1. AgSn₂As₃ (010) surface (space group #9): r2SCAN surface formation energy 0.54 J/m²
2. NaPb₂LaSe₄ (001) surface (space group #74): r2SCAN surface formation energy 0.28 J/m²
3. SrBi₄S₇ (203̄) surface (space group #8): r²SCAN+rVV10 surface formation energy 0.53 J/m²
4. Cd₂Ge₂SbP₃ (301̄) surface (space group #5): r²SCAN+rVV10 surface formation energy 0.75 J/m²
5. pyrochlore TlTaO₃ (111) surface: r2SCAN (remark: may be polar) surface formation energy 1.28 J/m²
6. Ba₃SrCa₂W₂O₁₂ (001) surface (space group #1): r²SCAN+rVV10 surface formation energy 1.32 J/m²
7. thallium perrhenate (121) surface (space group #60): r²SCAN+rVV10 surface formation energy 0.25 J/m²
8. MgZn₂Se₃ (101) surface (space group #9): r2SCAN surface formation energy 0.46 J/m²
9. La₃NiPt (100) surface (space group #11), ISPIN = 1: r2SCAN surface formation energy 0.62 J/m²
10. In₃GaSb₄ (110) surface (space group #215): r²SCAN+rVV10 surface formation energy 0.57 J/m²
11. Co3Ni (space group Pmmn), (100) surface, 7.9 Å film: r2SCAN (remark: doubtful: it includes the strain energy of another functional's geometry) surface formation energy 2.29 J/m²
12. Ti₃IrO (150) surface (space group #63): r2SCAN surface formation energy 2.09 J/m²
13. VPd3Cu2 (space group P4/mmm), (110) surface, 11.6 Å film: r²SCAN+SOC surface formation energy 1.87 J/m²
14. LuGe2 (space group Cmcm), (061) surface: r2SCAN surface formation energy 1.00 J/m²
15. Th₂CAs (101̄3) surface (space group #194): r²SCAN+rVV10 surface formation energy 1.35 J/m²
16. Cu₃AsSe₃S (101̄) surface (space group #8): r2SCAN surface formation energy 0.32 J/m²
17. Zr₃FeAl₃Si₂ (101̄0) surface (space group #189), slab thickness = 5.7 Å: PBEsol surface formation energy 1.78 J/m²
18. CePd₂As₂ (103) surface (space group #139): r2SCAN surface formation energy 0.68 J/m²
19. InGa₂N₃ (110) surface (space group #36), outermost layer InGaN, subsurface N: r2SCAN surface formation energy 1.76 J/m²
20. K₂CdH₄ (102) surface (space group #62): r2SCAN surface formation energy 0.26 J/m²
21. spinel zinc thioaluminate (311) surface, outermost layer a half-occupied layer of Al, subsurface 3 S: r2SCAN surface formation energy 0.72 J/m²
22. Nb₅GaC₂ (011) surface (space group #71): r2SCAN surface formation energy 2.28 J/m²
23. lithium aluminate (100) surface (space group #92): r2SCAN surface formation energy 1.53 J/m²
24. HfIr₃ (111) surface (space group #221): r2SCAN surface formation energy 2.67 J/m²
25. HoTiFe₈Co₃ (103) surface (space group #44): r2SCAN surface formation energy 2.29 J/m²
26. Ta8Pt (space group Fmmm), (001) surface, 20.5 Å film: PBEsol surface formation energy 2.99 J/m²
27. LaHfAs₂ (112̄0) surface (space group #166), slab thickness = 10.0 Å: PBEsol surface formation energy 1.31 J/m²
28. Gd₅Ge₃C (112̄2) surface (space group #193): r2SCAN surface formation energy 1.11 J/m²
29. NiCu (101̄1) surface (space group #194), outermost layer a half-occupied layer of Cu, subsurface Ni: r2SCAN surface formation energy 2.03 J/m²
30. La3ZrO (space group Pm-3m), (110) surface: r²SCAN+rVV10 (remark: perhaps lowered by a distortion) surface formation energy 1.21 J/m²
31. V₅Si₃N (112̄2) surface (space group #193): r2SCAN surface formation energy 2.26 J/m²
32. alpha-barium pyrophosphate (011) surface, outermost layer a half-occupied layer of Ba, subsurface O: r2SCAN surface formation energy 0.55 J/m²